Computed values

[r²SCAN] Cs2Sr8Si3S5 (Fmm2): conventional cell volume (72 atoms) = 2392 Å³, volume per atom = 33.22 Å³
[r²SCAN] KNd2NbO6 (C2/m): unit cell volume = 606.0 Å³, number of atoms in the cell = 40
[MACE-MPA-0 (machine-learned potential)] HfRuMoN3 (I4mm) (remark: doubtful: it relaxed to a cell whose proportions differ from the given one's by over 8%): unit cell volume (Z = 2) = 128.8 Å³
[r²SCAN] In4GaAs2Bi3 (I-4m2): conventional cell volume (20 atoms) = 658.4 Å³
[HSE] LiAgTe (P-6m2): cell volume V (Z = 1) = 78.35 Å³, volume per atom = 26.12 Å³
[GGA-PBEsol] HfSnS4 (Imma): cell volume V = 547.6 Å³, number of atoms in the cell = 24
[GGA-PBEsol] cubic Mo4GaSe8: volume of the conventional unit cell (Z = 4) = 1036 Å³, volume per atom = 19.93 Å³
[SCAN+rVV10] ZrSnS3Te (P3m1): unit cell volume = 152.1 Å³, number of formula units Z = 1
[r²SCAN] SnSe2 (tin(IV) selenide) (I-42d): volume of the conventional unit cell (12 atoms) = 389.9 Å³, volume per atom = 32.49 Å³
[r²SCAN] Ca3NbO6 (R-3): volume of the unit cell (hexagonal axes) = 859.8 Å³, number of atoms in the cell = 60
[r²SCAN+rVV10] Zn3TeO6 (R-3): unit-cell volume (hexagonal axes, 60 atoms) = 665.4 Å³
[r²SCAN+rVV10] TiNb2Si2 (P4/mbm): unit-cell volume (10 atoms) = 155.5 Å³, volume per atom = 15.55 Å³
[LDA] TiWS2Te2 (P-6m2): cell volume = 122.7 Å³, number of atoms in the cell = 6
[SCAN] K2PdSe10 (Pbam): cell volume V (Z = 4) = 1554 Å³
[Stillinger-Weber (force field)] wurtzite HgSe (P63mc): unit cell volume = 112.6 Å³, number of atoms in the cell = 4
[SCAN+rVV10] P13C2 (R-3m): conventional cell volume (hexagonal axes, Z = 3) = 782.0 Å³, volume per atom = 17.38 Å³
[GGA-PBE] Ga3Al5Sb3As5 (Cm): unit-cell volume = 832.1 Å³, number of formula units Z = 2, volume per atom = 26.00 Å³
[LDA] AgAlSe2 (R-3m): cell volume V (hexagonal axes, 12 atoms) = 269.0 Å³
[r²SCAN] PuPt5 (P6/mmm): conventional cell volume (Z = 1) = 109.7 Å³
[GGA-PBEsol] Au3CuIn (P2_1/c): volume of the conventional unit cell (Z = 4) = 335.2 Å³
[PET-OMat-S (machine-learned potential)] Cs2HgTe (Fm-3m): unit-cell volume (16 atoms) = 759.8 Å³
[r²SCAN] ScZnIn (Imm2): cell volume V (12 atoms) = 240.5 Å³, volume per atom = 20.04 Å³
[LDA] MoSSe (Pm): unit cell volume = 219.5 Å³, number of formula units Z = 4
[PET-OMat-S (machine-learned potential)] Ti4CoPd (Cmmm): unit-cell volume (Z = 2) = 183.0 Å³
[MACE-MPA-0 (machine-learned potential)] CdPbSe2 (R-3m): cell volume (hexagonal axes) = 319.8 Å³, number of formula units Z = 3, volume per atom = 26.65 Å³
[r²SCAN+D3(BJ)] Ta3TeS (Cmcm): cell volume V (20 atoms) = 414.1 Å³, volume per atom = 20.71 Å³
[SCAN] zinc-blende cadmium telluride: volume of the conventional unit cell = 278.8 Å³, number of formula units Z = 4
[HSE] C15b CaMgNi4: conventional cell volume (Z = 4) = 337.6 Å³
[GGA-PBEsol] HfZr3O8 (C2/c): unit cell volume = 529.9 Å³, number of atoms in the cell = 48
[r²SCAN] CaLa3P2Te2 (R-3m): conventional cell volume (hexagonal axes, Z = 3) = 729.4 Å³, volume per atom = 30.39 Å³
[r²SCAN+rVV10] Tl2Sn2S5 (C2/c): unit cell volume (Z = 4) = 934.6 Å³
[r²SCAN+rVV10] Nb2VB6 (P6/mmm): cell volume V (Z = 1) = 78.39 Å³